{"compound": "CuAu-ordered CuInS2", "space_group": "P-4m2", "method": "r2SCAN, quasi-harmonic to first order, at constant pressure, with the electrons' part, if any", "r2SCAN-calculated heat capacity Cp at room temperature [J/(mol K)]": 92.4}